wurtzite Si₀.₅Ge₀.₅ in P6₃mc
functional: SevenNet-0 (machine-learned potential)
conventional cell volume: 88.26 Å³
number of atoms in the cell: 4

Mg₂MnC₂ in P-3m1
functional: r2SCAN+rVV10
conventional cell volume (5 atoms): 62.60 Å³

Zr₄PtGa₃ in P4/mmm
functional: GGA-PBEsol
conventional cell volume (8 atoms): 143.9 Å³
volume per atom: 17.99 Å³

SnGeS2 in Cm
functional: GGA-PBE
conventional cell volume (8 atoms): 186.5 Å³

GaAl₂In₂BP₆ in Cm
functional: GFN1-xTB (tight binding)
conventional cell volume (Z = 2): 509.2 Å³

Na₂OsO₅ in Cc
functional: r²SCAN
conventional cell volume: 446.7 Å³
number of formula units Z: 4

Ba2NiSbO6 in Fm-3m
functional: PET-OMAD-S (machine-learned potential)
conventional cell volume (40 atoms): 513.5 Å³

Na₃Mn₂Cl₈ in C2/c
functional: r2SCAN+U
conventional cell volume: 1224 Å³
number of atoms in the cell: 52

Sc₂Ge₂Se₅ in P-3m1
functional: DFT-LDA
conventional cell volume: 198.8 Å³
number of formula units Z: 1

Li₅Sr₂Sb₄ in Immm
functional: r2SCAN+rVV10
conventional cell volume (Z = 2): 530.4 Å³

wurtzite indium(III) phosphide in P6₃mc
functional: GFN1-xTB (tight binding)
conventional cell volume (4 atoms): 106.8 Å³

Zr₈C₃N₂ in C2/m
functional: r2SCAN+rVV10
conventional cell volume: 404.3 Å³
number of atoms in the cell: 26